Simulation summary

According to DFT-r2SCAN, MnAl2 in P4/mmm (spins 120° spiral) has a magnetic moment of 0.0 μ_B/atom.

According to r²SCAN+U, Ra4CaMn2MoO12 in R3m has a magnetic moment of 0.0 μ_B/atom.

According to DFT-r2SCAN, Na2Cu2TeO6 in C2/m has a magnetic moment of 0.0 μ_B/atom.

According to DFT-r2SCAN, intermetallic Fr2CsAu3Bi2 in R-3m has a magnetic moment of 0.0 μ_B/atom.

According to r²SCAN+U+rVV10, cesium mercury iron chloride (CsHgFe2Cl8) in C2 has a magnetic moment of 0.8 μ_B/atom.

According to DFT-HSE06, LaCuSb2O7Cl in P4/mmm (at 3 GPa) has a magnetic moment of 0.1 μ_B/atom.

According to WC, La3FeO6 in Cmc21 (spins alternating (001) planes) has a magnetic moment of 0.0 μ_B/atom.

At the DFT-r2SCAN level, Cu2Hg3SiS6 in P212121 shows a magnetic moment of 0.0 μ_B/atom.

At the r²SCAN+rVV10 level, RbGdTeSe in R3m shows a magnetic moment of 0.0 μ_B/atom.

As measured, TiCo2Ge (Fm-3m) has a saturation moment per atom of 0.5 μB (low temperature compared to Tc, SQUID magnetometry). At the DFT-r2SCAN level, TiCo2Ge in Fm-3m shows a magnetic moment of 0.5 μ_B/atom.

At the DFT-r2SCAN level, Pu(HF2)F2 in Cmcm shows a magnetic moment of 0.0 μ_B/atom.

According to DFT-HSE06, CoNiPt2 in P-6m2 has a magnetic moment of 1.0 μ_B/atom.

According to r²SCAN+U, K3Mg2VF9 in P-3m1 has a magnetic moment of 0.2 μ_B/atom.

At the DFT-r2SCAN level, intermetallic Ti4VMn in C2/m shows a magnetic moment of 0.3 μ_B/atom.

According to DFT-r2SCAN, silver vanadium sulfide (AgVS2) in P63/mmc has a magnetic moment of 0.0 μ_B/atom.

According to r²SCAN+rVV10, thallium neptunium telluride (Tl3NpTe4) in Cmmm has a magnetic moment of 0.0 μ_B/atom.

According to DFT-r2SCAN, yttrium silver germanide (Y2AgGe) in P21/m has a magnetic moment of 0.2 μ_B/atom.

At the r²SCAN+U level, mercury uranium bromide (HgUBr6) in P-1 shows a magnetic moment of 0.0 μ_B/atom.

At the DFT-r2SCAN level, rubidium germanide (RbGe) in P-43n shows a magnetic moment of 0.0 μ_B/atom.

At the r²SCAN+rVV10 level, rubidium manganese tin telluride (Rb2MnSnTe4) in Fddd shows a magnetic moment of 0.0 μ_B/atom.

At the DFT-PBEsol level, a (100) slab of uranium copper arsenide (UCuAs2) in P4/nmm (7.8 Å film) shows a magnetic moment of 0.5 μ_B/atom.

At the DFT-r2SCAN level, Cu2SF in R-3m shows a magnetic moment of 0.0 μ_B/atom.

According to r²SCAN+rVV10, intermetallic PdAu in R-3m has a magnetic moment of 0.0 μ_B/atom.

According to DFT-r2SCAN, calcium cerium neptunium nitride (Ca2Ce3NpN6) in C2/m has a magnetic moment of 0.4 μ_B/atom.